| formula | symmetry | case | method | remark | result |
|---|---|---|---|---|---|
| indium gallium aluminum nitride (In5GaAlN7) | R3m | -1.5% [0001] uniaxial strain, lateral dimensions fixed | PET-MAD-S 1.6 (machine-learned potential) | - | strain energy 3.435 meV per atom; uniaxial stress (tension positive) -6.447 GPa |
| sodium strontium plutonium telluride (NaSr2PuTe4) | P2/m | - | r2SCAN+rVV10 shifted to the HSE06 gap | - | zero-frequency electronic refractive index 2.45; ε_inf 6.00; real refractive index (589 nm) 2.69; static electronic birefringence 0.109; optical anisotropy Δn (589 nm) 0.216; threshold energy for direct absorption of 1 per micrometer 1.82 eV |
| Ti4Ni2As3 | Amm2 | - | r²SCAN | - | bare plasma frequency ωpl 1.85 eV; root-mean-square Fermi velocity 1.77 ×10⁵ m/s; electrical resistivity times electron MFP 27.2 ×10⁻¹⁶ Ω m²; minimum unscreened plasma frequency 1.43 eV; largest principal value of ωp 2.08 eV; ρλ product along the best axis 22.3 ×10⁻¹⁶ Ω m² |
| magnesium sulfide (MgS) | Pmmn | - | HSE | - | calculated band gap Eg 4.44 eV |
| scandium chloride (ScCl3) | R-3 | - | r2SCAN+rVV10 | - | in-plane (ab) electron effective mass 3.6 mₑ; me*[001] 31 mₑ |
| PtIn2 intermetallic | Fm-3m | - | r²SCAN | - | dominant Raman mode frequency 134 cm-1 |
| non-crystalline Co34Fe53Zr13 | - | - | r²SCAN | a learned potential made the glass; some cells are partly ordered | phonon heat capacity Cv(500 K) in the harmonic approximation 0.395 kJ/(kg K); phonon heat capacity Cv(600 K) in the harmonic approximation 0.398 kJ/(kg K) |
| Cs2HgGeS4 | C2 | - | r²SCAN | - | volumetric mass density 4.416 g/cc; avg. NN distance rNN 2.560 angstrom; a 10.53 angstrom; b 8.718 angstrom; conventional-cell β 131.2 degrees; mean distance between the germanium site and the 4 closest atoms 2.239 angstrom |
| lithium barium zirconium fluoride (Li2BaZrF8) | I-4 | - | HSE | - | calculated band gap Eg 8.35 eV |
| Pb2As3O6Cl | Pnma | - | HSE | - | calculated direct gap Eg^dir 4.60 eV; calculated band gap including spin-orbit coupling 4.25 eV; calculated Eg^dir (with SOC) 4.28 eV |
| NaScCuAgCl6 | R3 | - | HSEsol+SOC | - | hole effective mass (harmonic mean over directions) 3.096 mₑ; shear modulus (VRH average) 10.97 GPa; polycrystalline Young's modulus (Hill) 29.52 GPa; elastic modulus C11 50.58 GPa; elastic modulus C12 26.27 GPa; elastic modulus C13 23.23 GPa |
| monoclinic GeP | - | iron in an interstitial position | r2SCAN+rVV10, against HSE06's band edges | - | donor energy level below the bottom of the conduction band 0.33 eV; acceptor transition level relative to the valence band maximum 1.03 eV; energy separation between the deepest defect level and the nearest band edge 0.33 eV |